First-principles data

r2SCAN predicts that the Sc-Ni compound Sc₅Ni₂ in C2/c has a relative width of the superconducting gap distribution on the Fermi surface (r2SCAN functional) of 23 %, a clean-limit coherence length (r2SCAN) of 29 nm, a London magnetic penetration depth of the defect-free crystal from r2SCAN of 144 nm, a λ⟨ω²⟩ of 205 meV² and a logarithmic average phonon frequency ω_log in r2SCAN of 14.0 meV.